## rock-salt CaSe, at a pressure of 1 GPa
PET-OMAD-S (machine-learned potential) results
G_VRH: 33.67 GPa
aggregate Young's modulus Y (VRH): 83.10 GPa
elastic stiffness c11: 122.5 GPa
elastic stiffness c12: 16.89 GPa
elastic stiffness c44: 24.71 GPa
νH: 0.234